We ran hybrid DFT (HSE06) on Sn<sub>2</sub>Nb<sub>3</sub>Hf in Amm2 and found that its unit-cell volume is 234.4 Å³, its number of atoms in the cell is 12 and its volume per atom is 19.53 Å³.
We ran DFT (LDA) on ScYN<sub>2</sub> in P-4m2 and found that its unit-cell volume is 62.06 Å³, its number of formula units Z is 1 and its volume per atom is 15.51 Å³.